DFT-r2SCAN gives Ga₆P₂As₃Sb in Pmm2, No. 25 a minimum optical phonon frequency ω_min at the Γ point (imaginary modes negative) of 54.66 1/cm, a mean κ_lat (T = 300 K) of 23.29 W/(m·K) and an average κ_L at 300 K (isotopically pure) of 23.77 W/(m·K).
DFT-PBEsol gives Na₂LiAsSe₄ in I4̄, No. 82 a minimum optical phonon frequency ω_min at the Γ point (imaginary modes negative) of 24.95 1/cm.